Computed values

Within r2SCAN, ZnSi$_2$O$_5$ (space group Cccm) is found to have a formation energy of -2.65 eV/atom.

NaPbCl3 (space group Cmcm) was studied in r²SCAN shifted to the HSE06 gap + spin-orbit coupling, where its onset of direct absorption at 1 per μm equals 3.83 eV, its calculated onset above band gap equals 0.31 eV, its onset of direct absorption at 10 per μm equals 4.04 eV, its direct absorption at 589 nm equals 0.00 per μm and its efficiency of an ideal solar cell 0.5 μm thick by direct absorption equals 0.2 %.

When UO2(O2)·4H2O (C2/c) is measured, the density is 3.58 g/cm³ (studtite, synthetic, measured specific gravity) and the formation enthalpy is -2394.8 kJ/mol for UO4(H2O)4 (single crystal, 298.15 K). UO$_2$(O$_2$)·4H$_2$O (space group C2/c) was studied in r²SCAN+rVV10, where its energy above hull equals 18 meV/atom, its cohesive energy equals 4.30 eV/atom, its density equals 3.90 g/cm³ and its formation energy with spin-orbit coupling equals -1.511 eV/atom.

Within r2SCAN, Si5O(PO4)6 (space group R-3) (remark: without LO-TO splitting) is found to have a highest zone-center phonon of 1323 cm-1.

Within r2SCAN, orthorhombic silver sulfocyanide (space group Pnnm) is found to have a highest phonon frequency of 2179 cm-1, a highest longitudinal phonon frequency at gamma of 2179 cm-1, a mean phonon frequency of 394 cm-1, a Debye temperature of the mean phonon frequency of 756 K, a widest phonon gap of 1376 cm-1 and a zero point energy of 73.3 meV/atom.

SrAg4In8 (space group I4/mmm) was studied in r2SCAN, where its resistivity at 300 K (a) equals 25 μΩ cm and its resistivity at 300 K (c) equals 22 μΩ cm.

Ru$_3$AlSi$_2$ (space group P4/mmm) was studied in r2SCAN, where its permittivity at 633 nm (ε1) equals 7.4 and its permittivity at 633 nm (ε2) equals 5.5.

CaRh$_2$Al$_2$ (space group P4/nmm) was studied in r2SCAN, where its interband ε2 (3 eV) equals 9.1 and its interband ε2 (5 eV) equals 4.2.